Ba3Sn2P4 (space group P21/c) by HSE06 hybrid DFT => computed minimum vertical gap between the valence and conduction bands 1.46 eV, computed Eg (with SOC) 1.36 eV
V6Ga2N (space group I4/mmm) by r2SCAN meta-GGA => maximum on-site magnetic moment 0.86 μB, net magnetization 0.00 T, abs((N_↑ − N_↓)/(N_↑ + N_↓)) at EF 0.00 %
Y3Zn2Al7 (space group R-3m) by r2SCAN meta-GGA => orbital-resolved DOS at EF for Y 4d (eV⁻¹ per Y atom) 0.53, orbital-resolved DOS at EF for Zn 3d (eV⁻¹ per Zn atom) 0.009, orbital-resolved DOS at EF for Al 3p (eV⁻¹ per Al atom) 0.12
orthorhombic strontium bismuth tantalum oxide (space group Cmc21), O monovacancy, site 4a at 0 0.21 0.48, in the growth that favours it most by r2SCAN with HSE06 band edges (remark: further charges may be stable) => E_form (EF at midgap) -0.01 eV